Within r2SCAN meta-GGA, ordered In0.75Al0.25P [P-43m, #215] is found to have a bulk modulus of 74 GPa.